formula, symmetry, system, theory, remark, result, experiment
GaPO4, C2/m, -, r²SCAN, -, calculated density 4.093 g/cm³; mean nearest-neighbour distance 1.642 angstrom; lattice constant a 10.51 angstrom; b 3.504 angstrom; unit-cell parameter c 7.450 angstrom; lattice parameter β (conventional cell) 103.1 degrees, "GaPO4 (P3121): density 3570 kg/m³, or 3.57 g/cm³"
"amorphous silicon magnesium oxynitride (Mg/(Si+Mg) = 0.37, N/(N+O) = 0.3)", -, -, r²SCAN+rVV10, a learned potential made the glass, mass density (ρ) 2.81 g/cm³, -
Fe0.62P0.17Co0.14Ni0.07 metallic glass, -, -, r²SCAN, a learned potential made the glass; some cells are partly ordered, mass density (ρ) 7.43 g/cm³, -
Cu2TlIn5P4S4, I-42m, -, HSE, -, calculated density 5.070 g/cm³; mean nearest-neighbour distance 2.467 angstrom; lattice constant a 5.787 angstrom; unit-cell parameter c 22.65 angstrom; mean distance d_avg of the 4 nearest atoms from the Tl site 2.576 angstrom, -
NbMo3O11, P21/m, -, r²SCAN+U+rVV10, -, calculated density 4.08 g/cm³; formation energy with respect to competing phases 49 meV atom⁻¹, -
HgCd2TeSe2, Cmc21, -, r²SCAN+rVV10, -, calculated density 6.46 g/cm³; formation energy with respect to competing phases 35 meV atom⁻¹; E_coh per atom 2.39 eV atom⁻¹, -
Cu2ZnNiO5, P-1, -, r²SCAN+U, -, calculated density 6.18 g/cm³; formation energy with respect to competing phases 117 meV atom⁻¹; DOS(EF) 0.10 per eV per atom, -
MnSbSe4, C2/m, -, r²SCAN+rVV10, -, calculated density 5.70 g/cm³; formation energy with respect to competing phases 39 meV atom⁻¹; E_coh per atom 3.27 eV atom⁻¹; DOS(EF) 0.26 per eV per atom, -
Ti2WNi, Fm-3m, +1% uniaxial strain along [001], r²SCAN, -, calculated density 9.637 g/cm³; mean nearest-neighbour distance 2.665 angstrom; minimum distance from Ti to its nearest neighbors 2.665 angstrom; first-shell Ti bond distance (max.) 2.665 angstrom; average Poisson strain -0.288 %, -
NiCo3S4, P-3m1, -, r²SCAN+rVV10, -, calculated density 5.38 g/cm³; formation energy with respect to competing phases 15 meV atom⁻¹; E_coh per atom 4.51 eV atom⁻¹; DOS(EF) 0.25 per eV per atom, -
Mg3Ir2In2, P63/mmc, -, r²SCAN, -, calculated density 8.74 g/cm³; formation energy with respect to competing phases 3 meV atom⁻¹; E_coh per atom 3.84 eV atom⁻¹; DOS(EF) 0.31 per eV per atom, -
Sr6AlInO2, Fm-3m, (001)-plane biaxial strain: +1.5%, r²SCAN, -, calculated density 4.109 g/cm³; mean nearest-neighbour distance 2.805 angstrom; minimum distance from O to its nearest neighbors 2.547 angstrom; first-shell O bond distance (max.) 2.634 angstrom; strain perpendicular to the (001) plane -1.822 %, -